Formula & Symmetry & Case & Method & Remark & Highest power factor over relaxation time (300 K) [×10¹⁰ W/(m K² s)] \\
\hline
AgSeF5 & Cc, monoclinic & holes & r2SCAN + spin-orbit coupling & The holes are so heavy that they may hop rather than move in bands, which the calculation assumes & 6.5 \\